Calculated properties

α-elemental tin / WC / unit cell volume 277.6 Å³ / number of atoms in the cell 8
LiIn₃ (Pm3̄m) / DFT-r2SCAN / unit cell volume (Z = 1) 91.42 Å³ / volume per atom 22.85 Å³